Task: estimate the r²SCAN+rVV10 with HSE06 band edges result for the point defect N_Se in SnHgCu₂Te₂Se₂ [C2, monoclinic].
Answer: transition level ε(0/-1) measured from the VBM 0.04 eV and transition level ε(0/-1) measured down from the CBM 0.33 eV

Task: estimate the DD-RSH-CAM result for O vacancy in tetragonal SrZrO3 [I4/mcm] (site 4a at 0 0 0.25) (remark: further charges may be stable; The perfect crystal gains by a distortion that a defect or a carrier set off in another calculation, so it is probably unstable at 0 K, and these numbers are for the undistorted form).
Answer: transition level ε(+2/+1) measured from the VBM 4.48 eV, transition level ε(+2/+1) measured down from the CBM 2.01 eV, transition level ε(+1/0) measured from the VBM 5.09 eV and transition level ε(+1/0) measured down from the CBM 1.39 eV

Task: estimate the HSE06 result for Ho on Ba's site in Ba2TiS4 [Pnma] (site 4c at 0.02 0.25 0.17) (remark: further charges may be stable; 4f levels left out).
Answer: transition level ε(+1/0) measured from the VBM 2.54 eV and transition level ε(+1/0) measured down from the CBM 0.42 eV

Task: estimate the r2SCAN result for a nearest-neighbor La_Hf–Si_Hf pair in monoclinic HfO₂.
Answer: transition level ε(0/-1) measured from the VBM 0.65 eV